Calculated properties

Formula & Space group & Theory & Bulk modulus K [GPa] \\
\hline
Ru5CuGa6 & Immm, no. 71 & r²SCAN & 207 \\